When MnPd8Pt2 in C2/m is calculated with r2SCAN, the elastic constant (C46) is -5.0 GPa.
When Ba2CuPtO6 in P-3m1 is calculated with r2SCAN+U, the permittivity at 633 nm (ε1) is 6.0 and the permittivity at 633 nm (ε2) is 2.0.